Calculated properties

We ran HSE06+SOC on holes in K2PdP2 (Cmcm) and found that its highest power factor normalised by the relaxation time at 300 K is 37 ×10¹⁰ W/(m K² s), its highest power factor normalised by the relaxation time at 600 K is 61 ×10¹⁰ W/(m K² s) and its highest power factor normalised by the relaxation time at 900 K is 73 ×10¹⁰ W/(m K² s).

When hole transport in Cd2Sn2SbP3 (C2) is calculated with HSE06+SOC, the largest ratio of power factor to scattering time at 300 K with a thermopower of at least 100 μV/K in magnitude is 6.8 ×10¹⁰ W/(m K² s) and the largest ratio of power factor to scattering time at 600 K with a thermopower of at least 100 μV/K in magnitude is 29 ×10¹⁰ W/(m K² s).

When electrons in Ga3AsTe2Se (Cm) is calculated with HSE06+SOC, the largest ratio of power factor to scattering time at 300 K with a thermopower of at least 100 μV/K in magnitude is 7.7 ×10¹⁰ W/(m K² s).

We ran HSE06+SOC on electron transport in ThCr2Si2-type BaZn2P2 and found that its highest power factor normalised by the relaxation time at 300 K is 3.2 ×10¹⁰ W/(m K² s), its highest power factor normalised by the relaxation time at 600 K is 8.7 ×10¹⁰ W/(m K² s) and its highest power factor normalised by the relaxation time at 900 K is 16 ×10¹⁰ W/(m K² s).